Compound & Symmetry & Theory & Total magnetic moment [μB/formula unit] \\
\hline
SrBi$_2$Te$_4$ & R-3m & r2SCAN+rVV10 & 0.00 \\